DFT results

Formula & Space group & Theory & Result & experiment \\
\hline
Cs2WO3Te & Cmc2_1 & r2SCAN+rVV10 & density ρ 4.94 g cm⁻³; decomposition energy (negative if stable) 40 meV per atom; atomisation energy per atom 4.95 eV atom⁻¹ & - \\
MnPtO4 & I4_1md & r²SCAN & density ρ 8.66 g cm⁻³; atomisation energy per atom 4.68 eV atom⁻¹ & - \\
LaSI & Pbca & r²SCAN & density ρ 5.08 g cm⁻³; decomposition energy (negative if stable) 20 meV per atom; atomisation energy per atom 4.92 eV atom⁻¹ & density = 5.18 g/cm³ (orthorhombic, X-ray density) \\
BaAg2TiSe4 & P2/c & r²SCAN & density ρ 4.98 g cm⁻³; atomisation energy per atom 3.96 eV atom⁻¹ & - \\
BaSrO2 & R-3m & r2SCAN+rVV10 & density ρ 5.64 g cm⁻³; decomposition energy (negative if stable) 22 meV per atom; atomisation energy per atom 5.38 eV atom⁻¹ & - \\
CrVO3 & R32 & r2SCAN+U & density ρ 5.04 g cm⁻³; decomposition energy (negative if stable) 12 meV per atom & - \\
CaCo3Cu2As3 & Cmcm & r2SCAN+rVV10 & density ρ 7.05 g cm⁻³; decomposition energy (negative if stable) 129 meV per atom; atomisation energy per atom 4.14 eV atom⁻¹; Fermi-level density of states 0.32 per eV per atom & - \\
Rb2NiCl6 & I4/mmm & r2SCAN+rVV10 & density ρ 3.31 g cm⁻³; decomposition energy (negative if stable) 88 meV per atom; atomisation energy per atom 3.02 eV atom⁻¹ & - \\
Li2AlSb & F-43m & GGA-PBEsol & density ρ 3.38 g cm⁻³; Fermi-level density of states 0.31 per eV per atom & - \\
SrNi5Si3 & Cmcm & r²SCAN & density ρ 6.12 g cm⁻³; atomisation energy per atom 4.90 eV atom⁻¹; Fermi-level density of states 0.47 per eV per atom & - \\
Ag2PdO2 & Immm & r²SCAN & density ρ 8.63 g cm⁻³; decomposition energy (negative if stable) 33 meV per atom; atomisation energy per atom 3.42 eV atom⁻¹ & - \\
RbFeOF2 & Ima2 & r2SCAN+U & density ρ 4.64 g cm⁻³ & - \\